The (201) surface of cubic La2O3 (Ia-3) (ending in La over La and 2 O) was studied in DFT-r2SCAN, where its filled surface-state level above E$_v$ equals 0.38 eV, its onset of empty surface states below the bulk CB edge equals 1.05 eV and its azimuthally averaged tensile surface stress equals -0.6 N/m. Within DFT-r2SCAN, the (101) surface plane of alpha-BaZr(PO$_4$)$_2$ (C2/m, no. 12) (outermost layer O, subsurface O and 2 O) is found to have a filled surface-state level above E$_v$ of 0.76 eV and an azimuthally averaged tensile surface stress of 1.9 N/m. Within DFT-r2SCAN, the (210) surface of rock-salt NaCl (Fm-3m) (ending in half a plane of NaCl over NaCl) is found to have a filled surface-state level above E$_v$ of 0.21 eV, an onset of empty surface states below the bulk CB edge of 0.14 eV and an azimuthally averaged tensile surface stress of 0.3 N/m. Within DFT-r2SCAN, the (102) surface of chalcopyrite AgAlSe2 (I-42d) (ending in Se over Ag2Al2Se2) is found to have a filled surface-state level above E$_v$ of 0.37 eV and an azimuthally averaged tensile surface stress of 0.4 N/m.